Sr2Ag2CTe [P-6m2, No. 187]
functional: PBEsol
cell volume V (Z = 1): 143.5 Å³